Formula	Space group	Theory	Result
MgZnF4	Cmmm	PBE	unit cell volume 141.3 Å³; number of formula units Z 2
Rb2Zn3(SeO3)4	P21/c	BEEF-vdW	volume of the unit cell (84 atoms) 1602 Å³; volume per atom 19.07 Å³
Al2Cu	Pmmm	optB86b-vdW	cell volume V (6 atoms) 87.61 Å³
Ni2CuAl4	R-3m	PBEsol	conventional cell volume (hexagonal axes, 21 atoms) 279.0 Å³; volume per atom 13.29 Å³
Tl2Ga2SeTe3	Fmm2	PBE	volume of the conventional unit cell 1002 Å³; number of atoms in the cell 32; volume per atom 31.31 Å³
CaZnBi2	P4/nmm	r²SCAN+rVV10	unit cell volume (Z = 2) 216.5 Å³; volume per atom 27.06 Å³
GeSiC	Ima2	PET-OMAD-S (machine-learned potential)	unit cell volume 162.4 Å³; number of atoms in the cell 12
Ga4In2N2Sb3As	P1	PET-OMAD-S (machine-learned potential)	conventional cell volume (12 atoms) 267.2 Å³; volume per atom 22.27 Å³
Ga3AlPSb3	Cm	PET-OMat-S (machine-learned potential)	unit cell volume (16 atoms) 440.6 Å³; volume per atom 27.54 Å³
CaZnTi4O8	Amm2	HSE06	unit-cell volume 286.8 Å³; number of atoms in the cell 28
Li2SiSO6	R3	HSE06	cell volume (hexagonal axes, 30 atoms) 250.1 Å³
AlSiS3	Cmc21	optB88-vdW	unit-cell volume (40 atoms) 784.4 Å³
MnNiP	P-62m	r²SCAN+rVV10	cell volume (9 atoms) 104.9 Å³; volume per atom 11.66 Å³
alpha-MnSO4	-	r²SCAN+U	volume of the unit cell (Z = 4) 291.4 Å³; volume per atom 12.14 Å³
rocksalt CoO	Fm-3m	PET-OMATPES (a learned potential that was trained on r²SCAN), at its own relaxed structure and not DFT's	cell volume 74.56 Å³; number of atoms in the cell 8; volume per atom 9.320 Å³
In3S4	P-43m	LDA	unit cell volume 181.1 Å³; number of formula units Z 1